| Formula | Space group | Method | Remark | Result |
|---|---|---|---|---|
| lithium cerium manganese oxide (Li2CeMnO4) | I-4m2 | r2SCAN+U | - | total magnetic moment 0.00 μB/formula unit |
| vanadium iron selenide (V4FeSe4) | I4/m | DFT (PBEsol) | another spin order may be lower | magnetic moment per formula unit 1.44 μB |
| F6PbSi | R-3m | r2SCAN meta-GGA | - | total magnetic moment 0.00 μB/formula unit |
| CuNaNiO4Sn | P2/m | r2SCAN meta-GGA | - | net magnetisation per formula unit 0.00 μ_B |
| Sr3Fe2O7 | I4/mmm | r2SCAN+U | the magnetic order is undecided | magnetic moment 8.00 μB per formula unit |
| wurtzite MgTe | P63mc | HSE06+D3 | - | net magnetic moment 0.00 μB/formula unit |
| Lu2CdZn | Fm-3m | r2SCAN meta-GGA | - | net magnetic moment 0.00 μB per formula unit |
| silver chromium telluride (AgCrTe2) | Cm | DFT (PBEsol) | not the ground state | total magnetic moment per formula unit 0.00 μB |